MgRh2Al [Fm-3m] was studied in MACE-MPA-0 (machine-learned potential), where its unit cell volume (Z = 4) equals 228.8 Å³ and its volume per atom equals 14.30 Å³.
Within HSE06 hybrid DFT, sillimanite (Al2SiO5) [Pnma] is found to have a unit cell volume of 332.2 Å³ and a number of atoms in the cell of 32.
B2 AuMg was studied in EAM (force field), where its conventional cell volume equals 38.17 Å³ and its number of formula units Z equals 1.
TlSe-type InGaSe2 [I4/mcm] was studied in HISS+SOC, where its conventional cell volume equals 415.2 Å³ and its number of atoms in the cell equals 16.
Within r2SCAN meta-GGA, Sc2NbSbO8 [Cm] is found to have a volume of the conventional unit cell (Z = 2) of 328.6 Å³ and a volume per atom of 13.69 Å³.
Ta5Ga3 [I4/mcm] was studied in DFT (PBEsol), where its volume of the unit cell equals 522.6 Å³ and its number of formula units Z equals 4.
Within r2SCAN meta-GGA, SnAu [R-3m] is found to have a unit cell volume (hexagonal axes, 6 atoms) of 136.8 Å³.
LuAgS2 [I4_1md] was studied in HSE06 hybrid DFT, where its unit cell volume (16 atoms) equals 341.4 Å³.
Within r2SCAN meta-GGA, RbK2ScF6 [Fm-3m] is found to have a volume of the unit cell of 779.2 Å³, a number of formula units Z of 4 and a volume per atom of 19.48 Å³.
Within r²SCAN+U+rVV10, TiAsO3 [C2] is found to have a unit cell volume of 1634 Å³ and a number of formula units Z of 24.
K2P2S6 [Immm] was studied in r²SCAN+rVV10, where its volume of the unit cell (20 atoms) equals 503.6 Å³ and its volume per atom equals 25.18 Å³.
Within r2SCAN meta-GGA, CaO2 [Immm] is found to have a volume of the unit cell of 76.84 Å³, a number of atoms in the cell of 6 and a volume per atom of 12.81 Å³.
Within r2SCAN meta-GGA, ZrNiCuSi2 [I-4m2] is found to have a unit-cell volume of 138.6 Å³, a number of atoms in the cell of 10 and a volume per atom of 13.86 Å³.
Within r²SCAN+rVV10, SiP [P6_3/mmc] is found to have a unit cell volume of 165.0 Å³, a number of atoms in the cell of 8 and a volume per atom of 20.63 Å³.
Y3Zn2Ga [P4/mmm] was studied in HSE06 hybrid DFT, where its unit-cell volume equals 138.2 Å³ and its number of formula units Z equals 1.
Within DFT (PBEsol), MgAu2GeSe4 [I-42m] is found to have a unit cell volume (Z = 2) of 402.0 Å³ and a volume per atom of 25.12 Å³.
Within PBE+D3(BJ), SbTaH8 [Pmmm] is found to have a cell volume of 90.05 Å³ and a number of atoms in the cell of 10.
Within PET-MAD-S 1.6 (machine-learned potential), La2In3Sn2Pb [Pmmm] is found to have a volume of the conventional unit cell of 217.3 Å³, a number of atoms in the cell of 8 and a volume per atom of 27.16 Å³.
Within r2SCAN meta-GGA, Sr3WO6 [P2_1/c] is found to have a unit cell volume of 295.2 Å³, a number of atoms in the cell of 20 and a volume per atom of 14.76 Å³.
InS [Fmm2] was studied in PBEsol+D3(BJ), where its cell volume (Z = 8) equals 397.6 Å³.
ordered In0.5Ga0.5As0.75Sb0.25 [P3m1] was studied in GFN1-xTB (tight binding), where its unit cell volume (8 atoms) equals 212.7 Å³.
K3NiO2 [P42/mnm] was studied in PET-OMat-S (machine-learned potential), where its unit-cell volume equals 263.8 Å³ and its number of formula units Z equals 2.
Within PET-OMat-S (machine-learned potential), Sc4PAsBi2 [P2/m] is found to have a volume of the unit cell (8 atoms) of 185.7 Å³.
Within rev-vdW-DF2, KAuTe [Pmma] is found to have a volume of the conventional unit cell of 213.9 Å³ and a number of formula units Z of 2.